Simulation summary

CaBiO3 [P2_1/c, no. 14], bismuth vacancy, lattice site 2a (0 0 0), host decomposition products as atomic reservoirs | r²SCAN with HSE06 band edges (remark: further charges may be stable; The perfect crystal gains by a distortion that a defect or a carrier set off in another calculation, so it is probably unstable at 0 K, and these numbers are for the undistorted form) | defect formation energy at mid-gap: 1.08 eV
barium tetragermanate-type BaSi4O9 [P321, no. 150], aluminum-for-silicon substitution, 1a site (0, 0, 0), most favorable growth conditions for the defect | r²SCAN with HSE06 band edges | defect formation energy at mid-gap: -0.50 eV